First-principles data

DFT-PBEsol run on TaIrCu (space group Cmcm) finished: lowest optical phonon at the zone centre (negative if imaginary) = 58.29 cm⁻¹
PET-OMAD-S (machine-learned potential) run on In3GaAs4 (space group P-4m2) finished: lowest optical phonon at the zone centre (negative if imaginary) = 44.41 cm⁻¹
DFT-HSE06 run on Ta3Cr (space group P4/mmm), +2% biaxial strain in the (100) plane, other dimensions held finished: lowest optical phonon at the zone centre (negative if imaginary) = 68.81 cm⁻¹
DFT-PBEsol run on AgNCO (space group R3m), on the lattice of NaNCO finished: lowest optical phonon at the zone centre (negative if imaginary) = 56.12 cm⁻¹, mean electronic relative permittivity = 3.616, long-wavelength refractive index (mean over directions) = 1.902